{"formula": "CsAg₂AuBr₈ (cesium silver gold bromide)", "sg": "#2", "xc": "r2SCAN+rVV10", "electrons per atom (filled shells, Cs 5p)": 6.0, "band centre from the valence band top (filled shells, Cs 5p) [eV]": -7.40, "electrons per atom (filled shells, Ag 4d)": 9.9, "band centre from the valence band top (filled shells, Ag 4d) [eV]": -2.41, "electrons per atom (filled shells, Au 5d)": 9.2, "band centre from the valence band top (filled shells, Au 5d) [eV]": -4.49}
{"formula": "Be₂(AsO₄)(OH)·2H₂O", "sg": "#14", "xc": "r2SCAN+rVV10", "electrons per atom (filled shells, O 2p)": 5.0, "band centre from the valence band top (filled shells, O 2p) [eV]": -2.58}